First-principles data

Within PET-OMat-S (machine-learned potential), In4ZnSb4S [R3m] is found to have a ΔE_f of -0.15 eV per atom.
Mo3Fe2O8 [P63mc] was studied in BLYP, where its ΔE_f equals -1.77 eV per atom.
Au8Ge3Bi3 [C2/m] was studied in r2SCAN meta-GGA, where its ΔE_f equals 0.07 eV per atom.
Within SCAN, AlAgZr2 [Pmmm] is found to have a ΔE_f of -0.30 eV per atom.
Within r2SCAN meta-GGA, Zn2Ir [Cmcm] is found to have a ΔE_f of -0.29 eV per atom.
GaBa4Br3 [P2/c] was studied in r2SCAN+rVV10, where its ΔE_f equals -1.55 eV per atom.
In5ZnLa6 [Cmmm] was studied in DFT (PBEsol), where its ΔE_f equals -0.48 eV per atom.
Within r2SCAN meta-GGA, AlCoLa2O6 [R-3] is found to have a ΔE_f of -3.09 eV per atom.
Within r2SCAN meta-GGA, Y3InN4 [Cmcm] is found to have a ΔE_f of -1.44 eV per atom.
K3TlCe2Se6 [C2/m] was studied in r2SCAN+rVV10, where its ΔE_f equals -1.60 eV per atom.
Within r2SCAN+rVV10, Ba4AgAsI2 [P2/m] is found to have a ΔE_f of -1.28 eV per atom.
bismuthyl nitrate (BiO(NO3)) [Aem2] was studied in r2SCAN+rVV10, where its ΔE_f equals -0.77 eV per atom.
GaAuCuSc [F-43m] was studied in r2SCAN meta-GGA, where its ΔE_f equals -0.50 eV per atom.
Within r2SCAN meta-GGA, Al3PdSr2 [P-6m2] is found to have a ΔE_f of -0.42 eV per atom.
C11H8N2OPbS [P-1] was studied in r2SCAN+rVV10, where its ΔE_f equals -0.10 eV per atom.
Al2IrDy [Cmcm] was studied in MACE-MPA-0 (machine-learned potential) (remark: not the ground state), where its ΔE_f equals -0.85 eV per atom.
Within r2SCAN meta-GGA, Sr3Cu2Zn2As4 [P-3m1] is found to have a ΔE_f of -0.89 eV per atom.
Within DFT-LDA, HfSrF6 [R-3m] is found to have a ΔE_f of -4.02 eV per atom.
IrCoTa [Pmma] (2:2 superlattice) was studied in PET-OMat-S (machine-learned potential), where its ΔE_f equals -0.42 eV per atom.
TiThO4 [I41/a] was studied in r2SCAN meta-GGA, where its ΔE_f equals -3.74 eV per atom.
PbZnCo2F8 [P2/m] was studied in r2SCAN+U, where its ΔE_f equals -2.40 eV per atom.
Within r2SCAN meta-GGA, ZnIrRhHf [F-43m] is found to have a ΔE_f of -0.86 eV per atom.
Within r2SCAN meta-GGA, GaSc3O6 [P-3m1] is found to have a ΔE_f of -3.20 eV per atom.
VNi2Ba5O10 [I4/mmm] was studied in PBE+U, where its ΔE_f equals -2.28 eV per atom.
Within r2SCAN meta-GGA, Ca5SrBa6 [Cmmm] is found to have a ΔE_f of 0.01 eV per atom.
Within r2SCAN meta-GGA, galena (PbS) [Fm-3m] is found to have a ΔE_f of -0.68 eV per atom. When it is measured, the formation enthalpy is -100 kJ/mol (298 K).
C6H15SSb [P31c] was studied in r2SCAN+rVV10, where its ΔE_f equals -0.12 eV per atom.
AuPt3As8 [R-3] was studied in DFT (PBEsol), where its ΔE_f equals -0.40 eV per atom.
Within revTPSS, LaMoN3 [P21/m] (remark: doubtful: it includes the strain energy of another functional's geometry) is found to have a ΔE_f of -0.82 eV per atom.
Within r2SCAN meta-GGA, AuSc2YO [P4/mmm] is found to have a ΔE_f of -1.67 eV per atom.
Within HSE06 hybrid DFT, AlAgS2O8 [C2/m] is found to have a ΔE_f of -1.73 eV per atom.
AuCeBaTe3 [Cmcm] was studied in DFT (PBEsol), where its ΔE_f equals -1.19 eV per atom.